DFT results

Formula; Symmetry; Theory; Refractive index extrapolated to infinite wavelength; ε_inf; Refractive index at a wavelength of 589 nm; Long-wavelength Δn; Birefringence at a wavelength of 589 nm; Abbe number V_d
rhombohedral NaLi₂TlF₆; R3; r²SCAN shifted to the HSE06 gap; 1.51; 2.29; 1.53; 0.022; 0.024; 45